First-principles data

## orthorhombic Ba2SrTi3O9 in Cmm2, no. 35, electron carriers
HSE06 + SOC results
Seebeck coefficient at 900 K (doping 1e+18 per cm³): -668 μV/K
Seebeck coefficient at 900 K (doping 1e+19 per cm³): -470 μV/K
Seebeck coefficient at 900 K (doping 1e+20 per cm³): -276 μV/K
Seebeck coefficient at 900 K (doping 1e+21 per cm³): -116 μV/K